Calculated properties

Calculations on tetragonal La2RuPdN [P4/mmm] with r2SCAN yield a quadrupole coupling size (Ru) of 235 MHz, a highest NQR line (Ru) of 70.5 MHz, a field gradient Vzz (N) of -3.19 ×10²¹ V/m², a field gradient's asymmetry (N) of 0.00, a quadrupole coupling size (N) of 1.58 MHz and a highest NQR line (N) of 1.18 MHz.
Calculations on tetragonal SrPd2Ag4 [I4/mmm] with r2SCAN yield a quadrupole coupling size (Pd) of 58.4 MHz, a highest NQR line (Pd) of 17.5 MHz, a field gradient Vzz (Ag) of 9.89 ×10²¹ V/m² and a field gradient's asymmetry (Ag) of 0.98.
Calculations on orthorhombic BaCaPb [Pnma] with r2SCAN yield a quadrupole coupling size (Ca) of 0.393 MHz, a highest NQR line (Ca) of 0.082 MHz, a field gradient Vzz (Pb) of 6.88 ×10²¹ V/m² and a field gradient's asymmetry (Pb) of 0.33.
With r2SCAN, we obtain for SrLa2H8 [Immm] a quadrupole coupling size (La) of 27.5 MHz and a highest NQR line (La) of 5.86 MHz.